Computed values

Calculations on V2Cu (space group P21/m, No. 11) with r2SCAN yield a calculated energy band gap of 0.00 eV.

With r2SCAN, we obtain for Na2MoO4 (space group Fd-3m) a ratio of bulk to shear moduli (K/G) of 1.79, a longitudinal sound velocity of 5.34 km s⁻¹, a transverse elastic wave velocity v_t of 3.02 km s⁻¹, an average elastic wave velocity v_m of 3.36 km s⁻¹, a Debye temperature T_D of 422 K and a minimum lattice thermal conductivity of 1.1 W m-1 K-1.

Calculations on the Re(0001)/X2 oxyorthosilicate-type Y2SiO5(001) interface with r²SCAN+rVV10 (remark: this method failed a lab check: a work of adhesion's change between two substrates) yield a W_sep of 1.26 J/m^2, a W_adh (upper limit 2 × metal surface energy) of 1.26 J/m^2 and an equilibrium contact angle of 127 °.

Calculations on Dy2HfS5 (space group Pnma, No. 62) with r2SCAN yield an average on-site harmonic force constant for dysprosium of 120 N/m, an average on-site harmonic force constant for hafnium of 201 N/m and an average on-site harmonic force constant for sulfur of 130 N/m.

With HSE06, we obtain for Cu2ZnGeTeS3 (space group Cm, No. 8) a calculated E_g^dir of 1.13 eV, a calculated E_g^SOC of 1.11 eV and a calculated lowest direct bandgap including spin-orbit interaction of 1.11 eV.

Calculations on FeB2P3O12 (space group C2, No. 5) with r²SCAN+U yield a maximum local magnetic moment of 3.85 μB, a saturation magnetisation μ_0M_s of 0.00 T and an E(lowest non-FM order) − E(FM) of -3 meV per magnetic atom.

Calculations on CaGa2Te4 (space group I422, No. 97) with r²SCAN and r²SCAN+rVV10 yield a highest infrared-active longitudinal optical mode frequency of 224 cm⁻¹.

Calculations on La7InAl7TiO24 (space group P1) with r²SCANh yield a density of 6.35 g/cm^3 and an energy above the convex hull of competing phases of 97 meV per atom.

Calculations on KHg2PdF8 (space group P-1, No. 2) with r2SCAN yield an effective hole mass 19° away from the [110] direction of 45 m0.

Calculations on the 193Ir Mössbauer effect in Ba2IrPdIn4 (space group Amm2, No. 38) with r2SCAN yield an Ir Mössbauer isomer shift with respect to iridium metal of 0.05 mm/s.

Calculations on Cs2AgInCl6 double perovskite (space group Fm-3m, No. 225) with HSE06, on the structure from r²SCAN yield an optical dielectric constant ε_∞ calculated with HSE06 of 3.21.

With r2SCAN, we obtain for the (0 0 1) surface plane of GdScS3 (space group Pnma, No. 62) (outermost layer 2 S, subsurface S, from the bulk band edges) a valence band maximum below the vacuum level of 5.95 eV.

Calculations on PtPd4Cu3 (space group Pmmm) with PET-OMAD-S (machine-learned potential) yield a compression modulus of 187 GPa.

With HSE06, we obtain for Y2MgCoO6 (space group P21/c) a maximum magnitude of the atomic-sphere moment μ(Co) of 0.99 μB.

Calculations on D03 YMg3 with r2SCAN yield an unscreened free-carrier plasma energy ħω_p of 4.67 eV, a lowest volume plasmon energy E_p of 11.26 eV, a Q_LSP (−ε′/ε″) at 633 nm of 0.13, an opaque-surface solar absorptance α_sol of 39 %, a light transmittance τ_v of a 10 nm layer of 24 % and a mean interband ε″ (800–2500 nm) of 27.

With r2SCAN, we obtain for YSc2In (space group I-4m2, No. 119) an atomic volume of 25.2 Å³/atom.

Calculations on Lu2AgO2 (space group I4/mmm, No. 139) with MACE-MPA-0 (machine-learned potential) yield a highest Γ-point phonon frequency of the simulation cell of 530.4 cm⁻¹.

With r²SCAN with HSE06 band edges, we obtain for O on N's site in wurtsalt ZnZrN2 (space group P3m1) (site 1a at 0 0 0.63, in equilibrium with the phases into which the crystal would decompose) (remark: further charges may be stable) an E_form (E_F at midgap) of 0.36 eV.

With r2SCAN, we obtain for PdPbF6 (space group R-3m) a compression modulus of 70 GPa.

Calculations on Sr2ScPt4Sn3 (space group P-4m2, No. 115) with r2SCAN yield a resistivity–mean free path product along the worst axis of 52.1 ×10⁻¹⁶ Ω m².

Calculations on NaVTeO5 (space group P21/c, No. 14) with r2SCAN yield an E_f of -1.97 eV atom⁻¹.

With r²SCAN+rVV10, we obtain for Rb2CaInBr5 (space group Cmc21) a V_zz(Ca) of -1.60 ×10²¹ V/m², an EFG asymmetry parameter η at the Ca site of 0.68, a Ca quadrupolar coupling constant C_Q (absolute value) of 1.58 MHz, a highest Ca NQR frequency of 0.321 MHz, a V_zz(In) of -6.82 ×10²¹ V/m² and an EFG asymmetry parameter η at the In site of 0.15.

With r²SCAN+rVV10, we obtain for SrMgSb2 (space group P4/nmm, No. 129) a 5s orbital population per Sb atom (occupied states) of 1.8, a DOS-weighted average of E − E_F over occupied Sb 5s states of -9.17 eV, a 5p orbital population per Sb atom (occupied states) of 4.3 and a DOS-weighted average of E − E_F over occupied Sb 5p states of -2.39 eV.

With r2SCAN, we obtain for the (1 1 1) surface plane of BePdF6 (space group P21/c, No. 14) a specific surface energy of 0.40 J/m^2.

With r²SCAN with hybrid band edges, we obtain for amorphous Ba0.9Al0.1O1.05 on 4H-SiC (remark: a learned potential made the glass) a valence band offset (VBO, barrier for holes) of 1.149 eV.

Calculations on TiCu6Al (space group Pmm2, No. 25) with r2SCAN yield a calculated energy band gap of 0.00 eV.

Calculations on Ca3AlO (space group Pm-3m, No. 221) (-1% uniaxial strain along [110]) with SOGGA yield a frequency of the lowest Γ-point optical mode (negative values denote imaginary frequencies) of 148.7 cm⁻¹.

With r2SCAN, we obtain for Ti8MnCu3 (space group P4/mmm, No. 123) an average on-site plus induced spin moment μ_s per Mn of 3.02 μB.

Calculations on a vacancy on the Se sublattice (VSe) in AgInSeS (space group Cc, No. 9) (in the growth that favours it most) with r²SCAN+rVV10 with HSE06 band edges yield an E_form (E_F at midgap) of 1.72 eV.

Calculations on In2Ga3Sn2 (space group P-1, No. 2) with r2SCAN yield an interband contribution to ε_2 at 0.5 eV of 137, an interband contribution to ε_2 at 0.75 eV of 101, an interband contribution to ε_2 at 1 eV of 80, an interband contribution to ε_2 at 1.25 eV of 69, an interband contribution to ε_2 at 1.5 eV of 54 and an interband contribution to ε_2 at 2 eV of 27.

Calculations on Sr4Nb3VO12 (space group Im-3m, No. 229) with r²SCAN+U yield a NN Nb–O separation of 1.97 Å, a NN V–O separation of 2.04 Å and a NN Sr–O separation of 2.84 Å.

With rVV10, we obtain for P substituting for S (site 2 of 4) in In3Ga5Se4S4 (space group P1) (1 in 8) a lattice parameter a of 3.872 Å, a unit-cell parameter b of 6.738 Å, a cell length c of 16.22 Å, an average of the 3 shortest interatomic distances from the doping site of 2.433 Å and a change in average atomic volume of -0.691 %.